Computed values

| compound | space group | functional | result |
|---|---|---|---|
| Ag6Fr4S5 | P31m, #157 | r2SCAN+rVV10 | field gradient Vzz (Ag) -22.4 ×10²¹ V/m²; field gradient's asymmetry (Ag) 0.06 |
| Mg3YCs2F12 | R-3m, #166 | r2SCAN meta-GGA | field gradient Vzz (Mg) 0.40 ×10²¹ V/m²; field gradient's asymmetry (Mg) 0.76; quadrupole coupling size (Mg) 1.95 MHz; highest NQR line (Mg) 0.536 MHz |